Calculations on intermetallic SrPdPtBi₂ (P2₁/m, No. 11) with r²SCAN+rVV10 yield an absorption of a small sphere in water (400 to 700 nm) of 23 μm²/μm³ and an absorption of a small sphere in water (700 to 1350 nm) of 6.7 μm²/μm³.

With r²SCAN+rVV10, we obtain for intermetallic Gd₆FeBi₂ (P-62m, No. 189) a unscreened plasma energy of free electrons of 1.58 eV, a least unscreened plasma energy over polarisations of 1.39 eV, a lowest plasmon of 13.45 eV, a sunlight absorbed by an opaque piece of 55 %, a daylight through a 10 nm film of 34 % and a width of hyperbolic range of 0.00 eV.

With r²SCAN, we obtain for La2NiPdN (P4/mmm) a site moments (Ni) of 0.31 μB and a site moments (N) of 0.10 μB.

Calculations on glassy 59.9SnO₂–14.6In₂O₃–12.7Ga₂O₃–12.7ZnO (mol%) with r²SCAN (remark: a learned potential made the glass) yield a static dielectric constant of 13.099.

Calculations on the lutetium molybdenum carbide Lu₂Mo₂C₃ (C2/m, No. 12) with r²SCAN yield an electrons per atom (filled shells, Lu 5d) of 2.1, an electrons per atom (filled shells, Lu 4f) of 14, a band centre from the Fermi level (filled shells, Lu 4f) of -4.28 eV, an electrons per atom (filled shells, Mo 4d) of 5.0, a band centre from the Fermi level (filled shells, Mo 4d) of -3.43 eV and an electrons per atom (filled shells, C 2p) of 3.2.

Calculations on fluorite-type Cl₂Sr (Fm-3m, No. 225) with r²SCAN+D4 yield an energy of formation of -2.91 eV/atom. As measured, it has a formation enthalpy of -2.86 eV/atom (standard enthalpy, from Born-Haber cycle data).

Calculations on positive charge carriers (holes) in CdCu₂S₃SeSn (Cm, No. 8) with r²SCAN with spin–orbit coupling (remark: The undoped crystal's own electrons and holes change the coefficient by 10 μV/K or more up to 10¹⁸ per cm³ at 300 K, up to 10¹⁹ at 600 K and up to 10²⁰ at 900 K, and the second set's often at heavier doping and lower temperature too. Those values, of which some even have their sign reversed, hang on the gap, and on giving electrons and holes the same relaxation time. r2SCAN usually makes a gap too narrow. HSE06 gives these bands a gap of 0.97 eV) yield a Seebeck coefficient at 600 K (doping 1e+18 per cm³) of -100 μV/K, a Seebeck coefficient at 600 K (doping 1e+19 per cm³) of 254 μV/K, a Seebeck coefficient at 600 K (doping 1e+20 per cm³) of 301 μV/K and a Seebeck coefficient at 600 K (doping 1e+21 per cm³) of 131 μV/K.

Calculations on a (110) slab of tantalum molybdenum carbide Ta₄MoC₄ (I4/m, No. 87) (terminated by a half layer of Mo, with TaC beneath) with r²SCAN yield an outer atoms move out from slab middle (Mo) of -0.28 Å.

Calculations on the potassium lithium silver chloride KLi₄Ag₃Cl₁₂ (Im-3, No. 204) with r²SCAN yield a plasma frequency of 0.29 eV, a rms Fermi velocity of 0.25 ×10⁵ m/s, a resistivity times mean free path of 155 ×10⁻¹⁶ Ω m² and a spin polarisation of current of 100 %.

With r²SCAN, we obtain for a (110)-oriented K surface (P6₃/mmc, No. 194) a work function of 2.35 eV. Experimentally, K (Im-3m) has a work function of 2.39 eV (single crystal, (110) face).

Calculations on the lithium bismuth nickel oxide Li₃BiNi₂O₆ (Fddd, No. 70) with r²SCAN+U yield a largest atomic moment of 1.68 μB, a magnetisation of 0.00 T and a lead of parallel spins over the best other order of -41 meV per magnetic atom.

Calculations on the strontium calcium telluride Sr₅CaTe₆ (C2/m, No. 12) (600 K) with r²SCAN+rVV10 yield a lattice thermal conductivity within one 100 nm grain (a) of 2.6 W/(m K), a lattice thermal conductivity within one 100 nm grain (b) of 2.4 W/(m K) and a lattice thermal conductivity within one 100 nm grain (c) of 2.6 W/(m K).

With r²SCAN+rVV10 shifted to the HSE06 gap, we obtain for TlInSnBr6 (P312) a refractive index at 589 nm (across c) of 2.20 and a refractive index at 589 nm (along c) of 2.16.

Calculations on positive charge carriers (holes) in SSc₄Te₅ (C2/m, No. 12) with r²SCAN with spin–orbit coupling (remark: The undoped crystal's own electrons and holes change the coefficient by 10 μV/K or more up to 10²¹ per cm³ at 300 K, up to 10²¹ at 600 K and up to 10²¹ at 900 K, and the second set's often at heavier doping and lower temperature too. Those values, of which some even have their sign reversed, hang on the overlap, and on giving electrons and holes the same relaxation time. r2SCAN can close a real gap) yield a Seebeck coefficient at 900 K (doping 1e+21 per cm³) of 15 μV/K.

With r²SCAN+rVV10 with HSE06 band edges, we obtain for WTeSe on PdS2 an electron barrier from the lower sheet into the upper of 0.067 eV.

With rev-vdW-DF2, we obtain for GeS₄Sb₂ (R3m, No. 160) (+1.6% biaxial strain in (0001), no Poisson relaxation) an energy relative to the unstrained cell of 3.984 meV/atom and a mean in-plane stress, positive in tension of 1.818 GPa.

Calculations on electrons in Cs2(N3)Br (P4/mbm) with r²SCAN with spin–orbit coupling yield a Seebeck coefficient at 600 K (doping 1e+18 per cm³) of -551 μV/K, a Seebeck coefficient at 600 K (doping 1e+19 per cm³) of -354 μV/K, a Seebeck coefficient at 600 K (doping 1e+20 per cm³) of -174 μV/K and a Seebeck coefficient at 600 K (doping 1e+21 per cm³) of -78 μV/K.

Calculations on the barium silver copper fluoride BaAg₄Cu₃F₁₂ (Im-3, No. 204) with r²SCAN+U yield a nearest neighbours (Cu–F) of 1.90 Å, a nearest neighbours (Ag–F) of 2.37 Å and a nearest neighbours (Ba–F) of 3.07 Å.

Calculations on the thallium thorium selenide Tl₂ThSe₃ (P2₁/m, No. 11) with HSE06 yield a calculated band gap of 1.97 eV.

Calculations on In2AlBAs4 (Amm2) (at 3 GPa) with PET-OMAD-S (machine-learned potential) yield a lowest optical phonon at the zone centre (negative if imaginary) of 34.49 cm⁻¹.

Calculations on ThMnPN (P4/nmm) with r²SCAN shifted to the HSE06 gap yield a refractive index at long wavelengths of 3.18, an electronic permittivity of 10.1, a refractive index at 589 nm of 3.83, a birefringence at long wavelengths of 0.296, a birefringence at 589 nm of 0.572 and an onset of direct absorption at 1 per μm of 1.76 eV.

With r²SCAN+rVV10, we obtain for titanium monoselenide (10-10) (P6₃/mmc) with a dihafnium silicide (001) (I4/mcm) overlayer a work of separation of 2.89 J/m², a shortest distance across of 2.57 Å and a contact potential of 0.268 eV.

Calculations on the barium iron oxide Ba₃FeO₅ (Pnma, No. 62) with PBEsol+DMFT at 600 K, paramagnetic yield a largest instantaneous local moment along one axis by DMFT of 3.83 μB, a paramagnet's largest lasting local moment along one axis by DMFT of 3.70 μB and a gap of the paramagnet by DMFT of 0.62 eV.

Calculations on intermetallic Nb₁₄ZnSn (P4/mmm, No. 123) with r²SCAN yield a states at the Fermi level of 1.09 per eV per atom.

Calculations on Nb3ICl7 (P3m1) with r²SCAN+rVV10 yield a mean electron mass of 6.70 m_e.

With r²SCAN, we obtain for BaNaO₉P₃ (P2₁2₁2₁, No. 19) an isochoric specific heat at 298 K of 0.577 J/(g K).

Calculations on a Sn-site vacancy in strontium tin vanadium oxide SrSnV₂O₈ (C2/c, No. 15) with r²SCAN with HSE06 band edges (remark: further charges may be stable) yield a unpaired electrons (charge -4) of 0.00.

Calculations on Ge₇Si (P-4m2, No. 115) (under an applied pressure of 6 GPa) with LDA (remark: doubtful: the gap is so narrow that the bands may be inverted) yield a hole mass (harmonic mean over directions) of 0.090 m_e.

Calculations on intermetallic CrZn₈ (I4/mmm, No. 139) with r²SCAN yield a width of hyperbolic range of 0.00 eV and a mean interband ε2 from 800 to 2500 nm of 53.

With r²SCAN, we obtain for the strontium palladium hydride Sr₂PdH₄ (Pnma, No. 62) a static permittivity of 14.0.

With r²SCAN, we obtain for Hg2WO4 (C2/c) a field gradient Vzz (W) of 16.9 ×10²¹ V/m².

With r²SCAN, we obtain for intermetallic Ca₂LaAl₆ (P6/mmm, No. 191) a resistivity times mean free path along worst axis of 24.3 ×10⁻¹⁶ Ω m².